Computed values

Task: estimate the r²SCAN result for Ag14Co2O9 (P-3) (remark: another spin order may be lower).
Answer: magnetic moment 7.42 μB per formula unit